Simulation summary

Formula; Symmetry; Case; Theory; Remark; Result
Y3Rh7Ge4; C2/m; -; DFT-r2SCAN; -; density of states at the Fermi energy 0.40 per eV per atom
La2NiO4; I4/mmm; +1.8% shear strain between [100] and [001]; DFT-r2SCAN; not the ground state; net magnetic moment μ 0.3 μB/atom
Ca3WO6(10-1) on a HgCdTe2(100) [zincblende (110)] substrate; -; -; r2SCAN+rVV10; -; "work of separation W_sep 0.56 J/m2; closest atomic contact across the interface 2.17 Å; dipole potential step across the interface -0.56 eV"
CaAu2Ga3; C2/m; -; DFT-r2SCAN; -; "partial DOS of Ca 3d states at E_F per eV and Ca atom 0.33; partial DOS of Au 5d states at E_F per eV and Au atom 0.074; partial DOS of Ga 4s states at E_F per eV and Ga atom 0.058; partial DOS of Ga 4p states at E_F per eV and Ga atom 0.38"
Sc4Os3Ru3Co2; R-3m; m/n superlattice, m = 1, n = 1; DFT-r2SCAN; -; "mean density of states in a window of roughly ±0.4 eV centred on E_F 0.772 states/eV per atom; spin polarisation near the Fermi level -19.83 %; largest atomic spin magnetic moment 1.446 μB"
NpS2; P-3m1; -; r2SCAN+rVV10; -; "max. atomic moment 2.91 μB; J_s 0.00 T"
HfZr3Hg2; P4mm; -; DFT-HSE06; -; frequency of the lowest Γ-point optical mode (negative values denote imaginary frequencies) 63.76 1/cm
perovskite Ti3AlC; -; Nb_Ti defect, 1 out of 24; DFT-r2SCAN; -; substitution energy E_sub 0.7 eV
C20H44N4NiO4P2S4; P-1; -; DFT-HSE06; -; calculated E_gap 3.9 eV
Pd6Au5Ge; Immm; -; DFT-r2SCAN; -; net magnetic moment μ 0.0 μB/atom
Ag2HgSiTeS3; Cm; -; r2SCAN+rVV10 shifted to the HSE06 gap; -; "refractive index n_b at 589 nm 2.83; refractive index at 589 nm at 55° to the c axis 3.02; refractive index at 589 nm in a direction 21° from the a axis 3.23"
Rh6Sn5B2; P-62m; -; DFT-r2SCAN; -; "stiffness coefficient c11 265 GPa; stiffness coefficient c12 113 GPa; stiffness coefficient c13 94.9 GPa; stiffness coefficient c33 352 GPa; stiffness coefficient c44 58.7 GPa"
Ba7Ru4O15Br2; R-3m; -; DFT-r2SCAN; -; net magnetic moment μ 0.1 μB/atom
MgTi23O40; Cm; -; r2SCAN+U; -; hole effective mass at 7° from the c* axis 46 m_e
BaGe4O9; P321; at T = 600 K; DFT-r2SCAN; -; "κ_lat 2.1 W/m·K; isotopically pure lattice thermal conductivity 2.1 W/m·K; lattice thermal conductivity of a polycrystal with 100 nm grains 1.9 W/m·K; lattice thermal diffusivity 0.74 mm²/s; constant-volume heat capacity 2.81 MJ/(m³ K); heat-capacity-weighted relative anharmonic linewidth (% of phonon frequency) 3.0"
CrN; P63/mmc; -; DFT-r2SCAN; -; "m_e* (∥ ab) 8.2 m_e; electron effective mass along the c axis 0.42 m_e"